Computed values

Compound; Symmetry; System; expt.; Theory; Remark; Result
Y2RhPd; Pmc21; -; -; DFT (r2SCAN); -; atomic volume 21.6 Å³/atom
Ru₂Co₄Ag; R3m, No. 160; -; -; MACE-MPA-0 (machine-learned potential); -; incompressibility 192 GPa
Ta₂Pd₉Ga; P4/mmm, No. 123; -; -; DFT (r2SCAN); -; "Ta 5d contribution to N(EF) in states per eV per Ta atom 1.73; Pd 4d contribution to N(EF) in states per eV per Pd atom 0.25; Ga 4s contribution to N(EF) in states per eV per Ga atom 0.018; Ga 4p contribution to N(EF) in states per eV per Ga atom 0.79"
Tl₂Ag₂US₄; C2/m, No. 12; -; -; DFT (r2SCAN); -; "effective mass of holes in the b direction 1.2 m_e; m* of holes at 13° from the normal to (001) 14 m_e; hole effective mass mh* at 13° from [100] 32 m_e"
BaTiO₃(010) [Amm2] on top of La₂Si₂O₇(011) [P2₁/c]; -; -; -; r²SCAN+rVV10; -; "work of separation 1.09 J/m²; shortest nearest-neighbour distance across the interface 2.33 Å; interfacial dipole 1.71 eV"
frankdicksonite (BaF₂); -; -; formation enthalpy = -286.9 kcal/mol (single crystal, 298 K); r²SCAN-L; -; formation energy from the elements -4.03 eV per atom
Ti3Ta2WO14; P21/m; (001) surface; -; band alignment in G0W0 (on r²SCAN's bands); -; "surface G0W0 ionization potential 9.71 eV; E_vac − E_CBM (G_0W_0) 6.99 eV"
TiNb3O6; R-3; Nb vacancy, in the growth that favours it most; -; r²SCAN with HSE06 band edges; further charges may be stable; "formation energy in the +3 charge state with the Fermi level at the valence band maximum 2.34 eV; formation energy in the +1 charge state with the Fermi level at the valence band maximum 2.52 eV; formation energy in the 0 charge state with the Fermi level at the valence band maximum 2.93 eV; formation energy in the -1 charge state with the Fermi level at the valence band maximum 3.74 eV; formation energy in the -2 charge state with the Fermi level at the valence band maximum 4.46 eV; formation energy in the -3 charge state with the Fermi level at the valence band maximum 5.56 eV"
AgSn₂Sb; R-3m, No. 166; -; -; r²SCAN+rVV10; -; "intraband plasma frequency 7.11 eV; rms band velocity at the Fermi level 11.3 ×10⁵ m/s; ρλ 11.8 ×10⁻¹⁶ Ω m²; minimum unscreened plasma frequency 6.92 eV; maximum plasma frequency 7.48 eV; resistivity × MFP along the best axis 11.0 ×10⁻¹⁶ Ω m²"
CuAg₄; C2/m, No. 12; -; -; DFT (r2SCAN); -; "bare conduction-electron plasma energy Ep 8.56 eV; lowest bare plasma energy over all polarisations 8.37 eV; localised surface plasmon Q factor (−ε1/ε2) for 633 nm light 7.7; absorptance averaged over the solar spectrum in the opaque limit 12 %; VLT (10 nm film) 57 %; hyperbolic spectral bandwidth Δ(ħω) 0.00 eV"
SrPdSb; P-6m2, No. 187; -; -; rev-vdW-DF2; -; lowest optical phonon frequency at Γ (imaginary shown as negative) 75.71 cm-1
Tl2IrF6; I4/mmm; -; -; DFT (r2SCAN); -; total magnetic moment per atom 0.00 μB/atom
Tl₂MnAuBr₆; P1, No. 1; -; -; r²SCAN+U+rVV10; -; "formation energy relative to the convex hull 92 meV atom⁻¹; theoretical density 6.40 g/cm^3; heat of formation with spin-orbit effects included -0.707 eV per atom"
C5H4Cl2Cu3N3; P21/m; holes; -; r²SCAN+SOC; "The undoped crystal's own electrons and holes change the coefficient by 10 μV/K or more up to 10¹⁸ per cm³ at 600 K and up to 10²⁰ at 900 K, and the second set's often at heavier doping and lower temperature too. Those values, of which some even have their sign reversed, hang on the gap, and on giving electrons and holes the same relaxation time. r2SCAN usually makes a gap too narrow. HSE06 gives these bands a gap of 2.11 eV; The holes are so heavy that they may hop rather than move in bands, which the calculation assumes"; "S (900 K, doping 1e+18 cm⁻³) -430 μV K⁻¹; S (900 K, doping 1e+19 cm⁻³) -191 μV K⁻¹; S (900 K, doping 1e+20 cm⁻³) 380 μV K⁻¹; S (900 K, doping 1e+21 cm⁻³) 211 μV K⁻¹"
suredaite (PbSnS₃); -; -; -; r²SCAN+rVV10; -; "one-dimensional rms displacement of Pb atoms at 0 K 0.040 Å; one-dimensional rms displacement of Sn atoms at 0 K 0.038 Å; one-dimensional rms displacement of S atoms at 0 K 0.052 Å"
BaCuN; C2/c; electrons; -; HSE06+SOC; -; "S (600 K, doping 1e+18 cm⁻³) -422 μV K⁻¹; S (600 K, doping 1e+19 cm⁻³) -241 μV K⁻¹; S (600 K, doping 1e+20 cm⁻³) -89 μV K⁻¹"